Task: estimate the DFT-HSE06 result for Pb₅S₂Se₂Te in No. 12 (-2.25% uniaxial strain parallel to [010]).
Answer: atomic volume 28.8 Å3/atom

Q: What does DFT-PBEsol give for A15 GeMo₃ in No. 223 (pressure: 1.5 GPa)?
A: The DOS within ~0.2 eV of EF is 0.519 states/eV per atom.

Q: What does r²SCAN+U give for HMnNiO₃ in No. 36 (600 K)?
A: The median velocity of phonons carrying heat along the worst-conducting direction is 3.0 km s⁻¹ and the τ_median of heat carriers along the axis of smallest κ is 14 ps.

Q: What does DFT-r2SCAN give for Lu₃NaO₉Si₂ in No. 14?
A: The net spin moment is 0.00 Bohr magnetons per atom.

Task: estimate the r²SCAN+SOC result for PdPt₃Rh₃ in No. 148.
Answer: upper limit of the energy product 45 kJ/m³ and spin-only magnetisation 0.48 T

Task: estimate the r²SCAN+U result for Cl₆GeU in No. 148.
Answer: electron DOS mass mde 5.1 m_0, Nc at 300 K 2.9e+20 cm^-3, energy distance to the next-lowest conduction band with the same spin orientation 0.01 eV, energy offset to the CBM of the other spin channel 1.04 eV, hole eff. mass 0.88 m_0 and effective hole mass for density of states calculations 0.53 m_0

Q: What does DFT (LDA) give for CoNiPtTa in No. 216?
A: The DOS within ~0.2 eV of EF is 0.595 states/eV per atom and the average Fermi velocity is 3.254 10⁵ m/s.

Q: What does DFT-r2SCAN give for CaMg₄Pd in No. 51?
A: The 450 nm reflectance is 75 %, the 550 nm reflectance is 75 %, the 633 nm reflectance is 71 % and the 650 nm reflectance is 71 %.

Task: estimate the DFT-r2SCAN result for Ge₂PtRhZn₄ in No. 187.
Answer: mean atoms-in-molecules (AIM) charge on Rh -0.93 e, mean atoms-in-molecules (AIM) charge on Pt -1.28 e, mean atoms-in-molecules (AIM) charge on Zn 0.44 e and mean atoms-in-molecules (AIM) charge on Ge 0.23 e

Task: estimate the DFT-r2SCAN result for the (110) facet of Au₂SrZn₉ in No. 141.
Answer: work function 3.54 eV

Q: What does DFT-r2SCAN give for As₃BaPd₄ in No. 123?
A: The bare intraband plasma frequency ħω_p is 4.20 eV, the lowest principal unscreened plasma frequency is 1.85 eV, the lowest plasmon excitation energy is 12.95 eV, the −Re(ε)/Im(ε) at a wavelength of 633 nm is 0.74, the solar absorptance αs (opaque) is 41 % and the luminous transmittance T_lum for a 10 nm thin film is 42 %.

Task: estimate the DFT-r2SCAN result for Ge₄NbTa₂Ti₃ in No. 38 (under biaxial strain of -1% in the (001) plane).
Answer: first-shell Nb bond distance (max.) 2.732 Å and strain component in the direction normal to (001) 0.722 %